First-principles data

Q: What does r2SCAN meta-GGA give for cubic SiNF (P2₁3)?
A: The total magnetic moment per atom is 0.00 μ_B/atom.